compound & space group & case & theory & remark & result \\
\hline
Ni3Rh2Ir2 & C2/m & - & DFT-r2SCAN & - & elastic constant (C11) 448 GPa; elastic constant (C12) 201 GPa; elastic constant (C13) 160 GPa; elastic constant (C22) 372 GPa; elastic constant (C23) 213 GPa; elastic constant (C33) 426 GPa \\
Sr14Sn3As12 & R3 & - & r2SCAN+rVV10 and r2SCAN & - & elastic constant (C11) 81.5 GPa; elastic constant (C12) 26.2 GPa; elastic constant (C13) 27.1 GPa; elastic constant (C33) 63.6 GPa; elastic constant (C44) 29.5 GPa; elastic constant (C14) 2.4 GPa \\
film of Pnma TiSi(210) on Fm$\bar{3}$m CaO(100) & - & - & r2SCAN+rVV10 & - & shortest distance across 2.08 Å; interface dipole 3.01 eV \\
indium tribromide & R$\bar{3}$ & substitutional aluminum impurity at the indium site, growth conditions most conducive to defect formation & r2SCAN+rVV10 with HSE06 band edges & further charges may be stable & formation energy with Fermi level at valence band top (charge 0) 0.07 eV \\
Ti$_{0.68}$Ta$_{0.32}$O$_{2.16}$ glass & - & - & DFT-r2SCAN & a learned potential made the glass & static dielectric constant 27.359 \\
HfZrTi2Mn8 & Cm & - & DFT-r2SCAN & - & largest atomic moment 3.11 μB; magnetisation 0.52 T; size of the spin polarisation at Fermi level 25 % \\
TiCrIr2B2 & P-62m & - & Meep, on r2SCAN & - & contrast of the mask's dense lines 93.3 %; mask's difference in best focus between two pitches 8.5 nm \\
Pd1 Sb2 Zr1 & P4/nmm & - & DFT-r2SCAN & - & shear modulus 39.5 GPa; Young's modulus 106 GPa; Poisson ratio 0.33; density 8.62 g/cm³; hydrostatic bulk modulus 106 GPa; universal anisotropy index 0.29 \\
Al1 Ni1 Rh1 & P3m1 & - & vdW-DF-cx & - & density of states within about 0.2 eV of the Fermi level 1.150 states/eV per atom; spin polarisation near the Fermi level -7.92 %; largest spin moment on one atom 0.325 μB \\
KLi3Pa2Se6 & C2/m & - & r2SCAN+rVV10 & - & volume 25.8 Å³ per atom \\
C$_7$H$_7$NO$_4$ & Pna2$_1$ & - & r2SCAN+rVV10 & - & mean electron mass 4.40 electron masses \\
Ge1 O5 Sn3 & P2$_1$ & temperature: 300, carriers: holes, doping: 19 & DFT-r2SCAN & - & mobility of holes at 300 K by AMSET along the second-best axis 10 cm²/(V s); share of polar phonons in the pure crystal's scattering of holes at 300 K 98 %; rate at which polar phonons scatter holes in the pure crystal at 300 K 199.2 per ps; mobility with 10¹⁹ holes per cm³ at 300 K by AMSET 17 cm²/(V s); conductivity with 10¹⁹ holes per cm³ at 300 K by AMSET 28 S/cm; peak power factor with holes at 300 K by AMSET along the best axis 6.3 μW/(cm K²) \\
CdRhF6 & R-3 & on the lattice of HgRhF6 & mBEEF & - & net moment 0.12 μB per atom \\
Al1 Mg2 Zn3 & R$\bar{3}$m & - & DFT-r2SCAN & metallic, and in good metals electrons carry most of the heat & electronic thermal conductivity by Wiedemann Franz at 300 K 68 W/(m K); bulk over shear modulus 2.48; longitudinal sound speed 4.93 km/s; transverse sound speed 2.53 km/s; mean sound speed 2.83 km/s; Debye temperature 330 K; minimum lattice thermal conductivity 0.85 W/(m K) \\
Ge2 Ni1 Pd1 & P2$_1$/m & - & DFT-r2SCAN & - & unscreened plasma energy of free electrons 4.99 eV; least unscreened plasma energy over polarisations 4.60 eV; lowest plasmon 18.21 eV; sunlight absorbed by an opaque piece 42 %; daylight through a 10 nm film 21 %; width of hyperbolic range 0.00 eV \\
In5 Pd1 & P4/mmm & - & DFT-PBEsol & - & bulk modulus 53 GPa \\